Within MEAM (force field), CoNi2Al3 [P4/mmm] (remark: doubtful: it relaxed to a cell whose proportions differ from the given one's by over 8%) is found to have a volume of the conventional unit cell (Z = 1) of 71.25 Å³ and a volume per atom of 11.88 Å³. Within r2SCAN+rVV10, cubic SrPd3O4 [#223] is found to have a unit cell volume (16 atoms) of 197.6 Å³. Within r2SCAN+U, tetragonal LaMnF6 [#84] is found to have a unit cell volume (16 atoms) of 211.0 Å³. tetragonal NbV5In2 [#139] was studied in PBEsol, where its cell volume equals 247.5 Å³, its number of atoms in the cell equals 16 and its volume per atom equals 15.47 Å³. orthorhombic TaRuTe4 [#31] was studied in r2SCAN+rVV10, where its cell volume (Z = 4) equals 623.3 Å³ and its volume per atom equals 25.97 Å³. hexagonal Mg6FeGa2 [#189] was studied in r²SCAN, where its conventional cell volume (9 atoms) equals 170.6 Å³ and its volume per atom equals 18.96 Å³. cubic Tl3BiCl6 [#225] was studied in LDA, where its volume of the unit cell (40 atoms) equals 1325 Å³. rhombohedral CdSn4Te5 [#166] was studied in r2SCAN+rVV10, where its cell volume (hexagonal axes, Z = 3) equals 925.5 Å³ and its volume per atom equals 30.85 Å³. Within r2SCAN+rVV10, rhombohedral ordered Cd0.8Hg0.2Se0.2Te0.8 [#160] is found to have a cell volume V (hexagonal axes) of 1000 Å³ and a number of atoms in the cell of 30. Within r²SCAN, AuNi2In2 [I4mm] is found to have a cell volume V of 169.4 Å³, a number of atoms in the cell of 10 and a volume per atom of 16.94 Å³. monoclinic ZnCd5S4Se2 [#8] was studied in PBEsol, where its cell volume V (Z = 2) equals 595.5 Å³. Within r²SCAN, tetragonal Zr4NiGa [#124] is found to have a unit cell volume (Z = 2) of 233.4 Å³.